DFT results

Sb1 Ti3 (Pm-3m) was studied in rSCAN, where its unit cell volume (4 atoms) equals 70.85 Å³.

Within PET-OMat-S (machine-learned potential), Ti3TaAl2N2 (P3m1) is found to have a unit-cell volume (8 atoms) of 107.9 Å³ and a volume per atom of 13.49 Å³.

ZnHg3S3Te (Pmn21) was studied in PET-OMat-S+D3(BJ) (machine-learned potential), where its unit cell volume (16 atoms) equals 419.7 Å³.

Within r²SCAN+U, CaFe3Ti4O12 (R3) is found to have a cell volume V (hexagonal axes) of 627.6 Å³ and a number of formula units Z of 3.